{"formula": "AgInSbSe₄", "sg": "Imma", "xc": "r²SCAN+rVV10", "rms displacement along one axis at 0 K (Ag) [Å]": 0.051, "rms displacement along one axis at 0 K (In) [Å]": 0.046, "rms displacement along one axis at 0 K (Sb) [Å]": 0.043, "rms displacement along one axis at 0 K (Se) [Å]": 0.047}